{"formula": "BiAs", "sg": "R3m", "xc": "r2SCAN+rVV10", "unit cell volume (hexagonal axes) [Å³]": 167.2, "number of formula units Z": 3, "volume per atom [Å³]": 27.86}
{"formula": "RhZn", "sg": "Pm-3m", "xc": "MS2", "unit cell volume [Å³]": 26.18, "number of formula units Z": 1}
{"formula": "Ge2BiSbTe5", "sg": "Cm", "xc": "PET-MAD-S 1.6 (machine-learned potential)", "unit cell volume [Å³]": 588.9, "number of formula units Z": 2}
{"formula": "Mn2FeCoP2", "sg": "Pmc2_1", "xc": "PBE", "unit cell volume [Å³]": 135.2, "number of formula units Z": 2, "volume per atom [Å³]": 11.27}
{"formula": "Cd3SbI3", "sg": "Pm", "xc": "PBEsol", "unit cell volume [Å³]": 281.1, "number of formula units Z": 1}
{"formula": "Fe3CoB4", "sg": "Imm2", "xc": "PBEsol", "unit cell volume (16 atoms) [Å³]": 124.0}
{"formula": "AuGaS2", "sg": "P4_2/m", "xc": "MACE-MPA-0 (machine-learned potential)", "unit cell volume [Å³]": 246.4, "number of formula units Z": 2}
{"formula": "BaCa3O4", "sg": "Cmmm", "xc": "MACE-MPA-0 (machine-learned potential)", "unit cell volume [Å³]": 257.6, "number of formula units Z": 2}
{"formula": "Fe5Pd7", "sg": "C2/m", "xc": "r2SCAN", "unit cell volume [Å³]": 335.8, "number of atoms in the cell": 24, "volume per atom [Å³]": 13.99}
{"formula": "Hf2InN3", "sg": "Immm", "xc": "PET-OMat-S (machine-learned potential)", "unit cell volume (12 atoms) [Å³]": 146.7, "volume per atom [Å³]": 12.22}
{"formula": "ordered Cd0.5Zn0.5SiP2", "sg": "I-4", "xc": "HSE06", "unit cell volume (16 atoms) [Å³]": 322.4}
{"formula": "CaLaGaGe", "sg": "Amm2", "xc": "HSE06", "unit cell volume [Å³]": 213.2, "number of formula units Z": 2}
{"formula": "Y31RhAg32", "sg": "Im-3m", "xc": "LDA", "unit cell volume (128 atoms) [Å³]": 2799, "volume per atom [Å³]": 21.87}
{"formula": "ZrSeF2", "sg": "P-1", "xc": "r2SCAN+rVV10", "unit cell volume [Å³]": 1370, "number of atoms in the cell": 80}
{"formula": "LiAlS2", "sg": "Pna2_1", "xc": "r2SCAN", "unit cell volume [Å³]": 317.6, "number of atoms in the cell": 16}
{"formula": "Ga3Al2AsSb4", "sg": "Imm2", "xc": "PBE", "unit cell volume [Å³]": 579.2, "number of formula units Z": 2}
{"formula": "TaFeRh2", "sg": "P4/mmm", "xc": "BEEF-vdW", "remark": "doubtful", "unit cell volume [Å³]": 58.11, "number of formula units Z": 1, "volume per atom [Å³]": 14.53}
{"formula": "NbSiP", "sg": "Pnma", "xc": "r2SCAN", "unit cell volume [Å³]": 181.0, "number of formula units Z": 4, "volume per atom [Å³]": 15.08}
{"formula": "Ca4MgZn2", "sg": "R-3m", "xc": "r2SCAN", "unit cell volume (hexagonal axes) [Å³]": 615.1, "number of formula units Z": 3}
{"formula": "Mg2SiO4", "sg": "Fd-3m", "xc": "PBEsol", "unit cell volume (56 atoms) [Å³]": 526.9}
{"formula": "HgCd2Te3", "sg": "Cc", "xc": "r2SCAN", "unit cell volume [Å³]": 846.2, "number of formula units Z": 4}
{"formula": "LuPtSn", "sg": "P-62m", "xc": "r2SCAN", "unit cell volume [Å³]": 187.2, "number of atoms in the cell": 9}
{"formula": "cubic double perovskite Ba2ZnWO6", "xc": "HSE06", "unit cell volume (Z = 4) [Å³]": 535.6}
{"formula": "In2BAs2Sb", "sg": "I-4m2", "xc": "r2SCAN", "unit cell volume (Z = 2) [Å³]": 299.8, "volume per atom [Å³]": 24.98}
{"formula": "N-Nb2O5", "xc": "r2SCAN", "unit cell volume [Å³]": 1585, "number of formula units Z": 16}
{"formula": "Mg2CuO2Cl2", "sg": "I4/mmm", "xc": "MACE-MPA-0 (machine-learned potential)", "unit cell volume (14 atoms) [Å³]": 216.3, "volume per atom [Å³]": 15.45}
{"formula": "ScTaO4", "sg": "I-4m2", "xc": "PBE", "unit cell volume (12 atoms) [Å³]": 162.0}
{"formula": "Ni2OSI2", "sg": "Pmm2", "xc": "rev-vdW-DF2", "unit cell volume (6 atoms) [Å³]": 126.4}
{"formula": "HfTa2Te6", "sg": "C2/m", "xc": "rVV10", "unit cell volume [Å³]": 521.4, "number of formula units Z": 2}
{"formula": "Cd2HgSSe2", "sg": "Cmc21", "xc": "SevenNet-l3i5 (machine-learned potential)", "unit cell volume (24 atoms) [Å³]": 695.1}
{"formula": "Zr3TiS8", "sg": "R-3m", "xc": "SevenNet-0 (machine-learned potential)", "unit cell volume (hexagonal axes) [Å³]": 823.1, "number of formula units Z": 3}
{"formula": "Ti2Ta3Ge3", "sg": "P6_3/mcm", "xc": "r2SCAN", "unit cell volume [Å³]": 257.0, "number of atoms in the cell": 16}